Simulation summary

According to hybrid DFT (HSE06), ordered Mg0.75Zn0.25Se (space group R-3m) has a theoretical lowest direct band-gap energy E_dir of 2.188 eV. According to r²SCAN + spin-orbit coupling, hole carriers in Cu2HfSe3 (space group C2/m) (remark: The undoped crystal's own electrons and holes change the coefficient by 10 μV/K or more up to 10¹⁸ per cm³ at 600 K and up to 10¹⁹ at 900 K, and the second set's often at heavier doping and lower temperature too. Those values, of which some even have their sign reversed, hang on the gap, and on giving electrons and holes the same relaxation time. r2SCAN usually makes a gap too narrow) has a thermoelectric power at 600 K and a carrier density of 1e+18 cm⁻³ of 624 μV K⁻¹, a thermoelectric power at 600 K and a carrier density of 1e+19 cm⁻³ of 469 μV K⁻¹, a thermoelectric power at 600 K and a carrier density of 1e+20 cm⁻³ of 280 μV K⁻¹ and a thermoelectric power at 600 K and a carrier density of 1e+21 cm⁻³ of 123 μV K⁻¹.